Computed values

* MnPrSi2 in Cmcm: r2SCAN (remark: 4f moments left out) magnetic moment per formula unit 0.00 μB
* chalcopyrite copper iron sulfide: r2SCAN magnetic moment per formula unit 0.00 μB
* CuLiS in F-43m: HSEsol total magnetic moment per formula unit 0.00 μB
* CaCd2Se2S in Cmc21: r2SCAN+rVV10 total spin moment 0.00 μB/formula unit
* rutile-type copper(II) fluoride in P42/mnm: PBEsol (remark: other calculations of this phase find no net moment) net magnetic moment per formula unit 1.00 μB
* Fe3CoPd4 in C2/m: r2SCAN total magnetic moment per formula unit 12.94 μB
* HfThCu7Ba16Te7O48 in Amm2: r2SCAN+U (remark: the magnetic order is undecided) magnetic moment per formula unit 1.00 μB
* AlTi4 in Imma: r2SCAN magnetic moment per formula unit 0.00 μB